r2SCAN+U predicts that a monoclinic MnGeO3(001) slab (top layer O, then O and O, from the bulk band edges) has a surface EA of 4.2 eV.

rVV10 gives an ultrathin sheet of LaH2I (P-3m1, trigonal) (2-layer slab) a surface EA of 4.0 eV.

HISS+SOC predicts that an ultrathin sheet of PbIn2F4 (I4/mmm, tetragonal) (3-layer slab) has a surface EA of 3.5 eV.

r2SCAN+rVV10 predicts that the (010) surface of Sr2ScAlSe5 (Cmc21) (ending in half a plane of Se over Se, from the bulk band edges) has a surface EA of 4.5 eV.

r2SCAN+D4 gives an AgNaF2(100) slab (C2/m, monoclinic) (slab thickness = 13.6 Å) a surface EA of 3.7 eV.

HSE06 predicts that a C2H3KS3(001) slab (P21/c, monoclinic) (top layer H, then S, from the bulk band edges) has a surface EA of 2.5 eV.

HSE06 predicts that the (010) surface of La6BO6N3 (Cmcm) (ending in 2 O over LaN, from the bulk band edges) has a surface EA of 2.8 eV.

r2SCAN+U gives the (011) surface of Na2CoGeO4 (Pc) (ending in half a plane of Na over Na and O, from the bulk band edges) a surface EA of 1.8 eV.